First-principles data

Task: estimate the r2SCAN meta-GGA result for Ni2Be2Si in I4/mmm.
Answer: cell volume V 94.60 Å³ and number of atoms in the cell 10

Task: estimate the MS2 result for beta-PbO2 in P42/mnm.
Answer: cell volume V 85.20 Å³ and number of atoms in the cell 6

Q: What does DFT (PBE) give for Li3YAs2 in P-3m1?
A: The cell volume V (6 atoms) is 105.4 Å³.

Task: estimate the HSE06 hybrid DFT result for PdIn7V8O32 in P-1.
Answer: cell volume V (48 atoms) 648.0 Å³ and volume per atom 13.50 Å³

Q: What does DFT (PBEsol) give for MgAg2SnSe4 in C2/m?
A: The cell volume V is 342.7 Å³ and the number of formula units Z is 2.

Q: What does r²SCAN+rVV10 give for Co2Al5 in C2/m?
A: The cell volume V (Z = 2) is 181.1 Å³.

Q: What does DFT (PBEsol) give for ordered YSc0.5In0.25Ga0.25N2 in Cm?
A: The cell volume V (32 atoms) is 410.4 Å³.

Task: estimate the r²SCAN+rVV10 result for Rb2NiBr4Cl2 in I4/mmm.
Answer: cell volume V 501.9 Å³ and number of formula units Z 2

Q: What does r2SCAN meta-GGA give for PbF3 in Fm-3m?
A: The cell volume V (Z = 8) is 728.0 Å³.

Task: estimate the SevenNet-0+D3(BJ) (machine-learned potential) result for NaMo3S3 in P6_3/m.
Answer: cell volume V 246.4 Å³ and number of atoms in the cell 14

Task: estimate the r2SCAN meta-GGA result for Rb2Cs2Au8As3P in C222.
Answer: cell volume V 1092 Å³ and number of formula units Z 2

Q: What does r2SCAN meta-GGA give for NaNdSe2 in R-3m (remark: doubtful: the cell isn't fully relaxed)?
A: The cell volume V (hexagonal axes) is 326.7 Å³ and the number of formula units Z is 3.

Q: What does DFT (PBEsol) give for AgBi2Sb in Pmmm?
A: The cell volume V is 112.4 Å³ and the number of formula units Z is 1.

Task: estimate the r2SCAN meta-GGA result for HfTi3Ir4GeSb3 in P-4m2.
Answer: cell volume V (12 atoms) 230.5 Å³

Q: What does r²SCAN+rVV10 give for Cs2NaTaSe4 in Fddd?
A: The cell volume V (Z = 8) is 2392 Å³ and the volume per atom is 37.38 Å³.

Q: What does r²SCAN+D3(BJ) give for Bi2Sb2S3 in R-3m?
A: The cell volume V (hexagonal axes, Z = 3) is 580.2 Å³.

Task: estimate the PET-MAD-S 1.6 (machine-learned potential) result for InGa2As3 in Imm2.
Answer: cell volume V 295.3 Å³ and number of atoms in the cell 12

Q: What does r2SCAN meta-GGA give for colquiriite-type lithium strontium aluminum fluoride?
A: The cell volume V is 228.2 Å³ and the number of atoms in the cell is 18.

Task: estimate the r2SCAN meta-GGA result for LuMnZrF9 in P3m1.
Answer: cell volume V 218.0 Å³, number of atoms in the cell 12 and volume per atom 18.17 Å³

Q: What does SevenNet-l3i5 (machine-learned potential) give for PdRuSi2 in Pmc2_1?
A: The cell volume V (Z = 2) is 115.4 Å³.

Q: What does HSE06 hybrid DFT give for ordered MgSe0.25Te0.75 in I-42m?
A: The cell volume V is 506.5 Å³, the number of atoms in the cell is 16 and the volume per atom is 31.66 Å³.

Q: What does GFN1-xTB (tight binding) give for Cu7Cd in Fm-3m?
A: The cell volume V is 464.3 Å³, the number of formula units Z is 4 and the volume per atom is 14.51 Å³.

Task: estimate the MACE-MPA-0 (machine-learned potential) result for HfTa2C3 in P-3m1.
Answer: cell volume V (6 atoms) 69.16 Å³

Q: What does MACE-MPA-0 (machine-learned potential) give for ZrTaAlC in P-6m2?
A: The cell volume V (Z = 2) is 125.4 Å³ and the volume per atom is 15.67 Å³.